When Lu2InGe [Amm2, no. 38] is calculated with SevenNet-0 (machine-learned potential), the volume of the unit cell (8 atoms) is 192.5 Å³.

We ran r2SCAN on YHF2 [Pnma] and found that its volume of the unit cell (16 atoms) is 189.4 Å³.